DFT (r2SCAN) run on Cu2Ge in Fm-3m finished: volume of the unit cell (Z = 4) = 178.0 Å³
r2SCAN+rVV10 run on N2S3O2 in C2/c finished: volume of the unit cell (Z = 4) = 464.2 Å³, volume per atom = 16.58 Å³
r2SCAN+U run on Na2Ni(CO3)(PO4) in P1 finished: volume of the unit cell = 285.8 Å³, number of formula units Z = 2, volume per atom = 11.91 Å³
hybrid DFT (HSE06) run on Zr3Mo3Ge2Si in P-62m finished: volume of the unit cell (9 atoms) = 153.2 Å³, volume per atom = 17.02 Å³